First-principles data

1. TaFe3B2 (P6/mmm): PBE largest atomic moment 0.32 μB, magnetisation 0.17 T, size of the spin polarisation at Fermi level 48 %, lead of parallel spins over the best other order 8 meV per magnetic atom